Computed values

Within DFT (r2SCAN), Al2CrRu3 (space group Cmmm, no. 65) is found to have a log-log slope of magnetic moment versus volume of 4.55 and a bulk modulus of elasticity of 228 GPa.

zirconium trichloride (space group C2/m, no. 12) (temp. 300 K) was studied in r²SCAN+rVV10, where its phonon frequency at 50% of cumulative κ_lat (grain size 100 nm) equals 45 cm⁻¹ and its phonon frequency at 90% of cumulative κ_lat (grain size 100 nm) equals 120 cm⁻¹.